monoclinic Sr3YCo2O8 (Pm, No. 6) by r2SCAN+U -> unit cell volume 175.3 Å³, number of atoms in the cell 14
fcc aluminium by EAM (force field) -> unit cell volume 66.43 Å³, number of atoms in the cell 4
orthorhombic Al2PSb (Pmc21, No. 26) by PET-OMat-S (machine-learned potential) -> unit cell volume 200.9 Å³, number of formula units Z 2
orthorhombic PbLaAgS2Se (Cmcm, No. 63) by r2SCAN -> unit cell volume 626.4 Å³, number of formula units Z 4